1. LaPdBeN (P4/nmm): r2SCAN energy above hull 0.0 meV/atom, cohesive energy 5.30 eV/atom, states at Fermi level 0.24 per eV per atom, unenhanced Sommerfeld coefficient 2.28 mJ/(mol K²), density 7.31 g/cm³
2. a-Hf23.2Si7.4Al4.6O58.3N6.5: r2SCAN+rVV10 (remark: a learned potential made the glass) vibrational entropy at 300 K 2.18 k_B per atom, zero-point energy 78.2 meV/atom
3. CoCrSe4 (P2/m): r2SCAN+rVV10 energy above hull 82 meV/atom, cohesive energy 3.71 eV/atom, states at Fermi level 0.56 per eV per atom, unenhanced Sommerfeld coefficient 7.98 mJ/(mol K²), density 6.20 g/cm³
4. RuZn2Ga (P21/m): r2SCAN energy above hull 48 meV/atom, cohesive energy 3.24 eV/atom, states at Fermi level 0.26 per eV per atom, unenhanced Sommerfeld coefficient 2.40 mJ/(mol K²), density 9.06 g/cm³
5. PuCm2O6 (P-3m1): r2SCAN cohesive energy 6.37 eV/atom, states at Fermi level 0.35 per eV per atom, unenhanced Sommerfeld coefficient 0.99 ×10⁻⁴ k_B/K per atom, density 11.65 g/cm³, net moment 16 μB per formula unit, formation energy with spin-orbit coupling -3.317 eV/atom
6. BiAuO2 (P21/m): r2SCAN+rVV10 isochoric heat capacity (50 K) 30.4 J/(mol K), isochoric heat capacity (100 K) 51.2 J/(mol K), isochoric heat capacity (200 K) 74.0 J/(mol K), isochoric heat capacity (298 K) 85.2 J/(mol K), isochoric heat capacity (600 K) 95.6 J/(mol K), isochoric heat capacity (1000 K) 98.0 J/(mol K)
7. AuInS2 (R-3m): r2SCAN entropy at 298.15 K 143.52 J/(mol K)
8. NbPtS2Se2 (Pm), at 4 GPa: PBEsol+DMFT electronic heat capacity coefficient γ 6.786 mJ/(mol K²)
9. Mg2GaVO6 (R3): r2SCAN vibrational entropy (50 K) 7 J/(mol K), vibrational entropy (100 K) 31 J/(mol K), vibrational entropy (200 K) 97 J/(mol K), vibrational entropy (298 K) 161 J/(mol K), vibrational entropy (600 K) 307 J/(mol K), vibrational entropy (1000 K) 427 J/(mol K)
10. Nb4PTe4 (Pbam): r2SCAN+rVV10 energy above hull 0.0 meV/atom, cohesive energy 5.24 eV/atom, states at Fermi level 0.30 per eV per atom, unenhanced Sommerfeld coefficient 6.39 mJ/(mol K²), density 6.46 g/cm³, formation energy with spin-orbit coupling -0.717 eV/atom
11. HfZr2CoNi2Al3 (Amm2), -2% biaxial strain in the (001) plane: PBEsol+DMFT electronic heat capacity coefficient γ 16.803 mJ/(mol K²)
12. Pd6AuBi (Fm-3m): r2SCAN energy above hull 0.0 meV/atom, cohesive energy 3.97 eV/atom, states at Fermi level 0.58 per eV per atom, unenhanced Sommerfeld coefficient 10.88 mJ/(mol K²), density 13.31 g/cm³, formation energy with spin-orbit coupling -0.155 eV/atom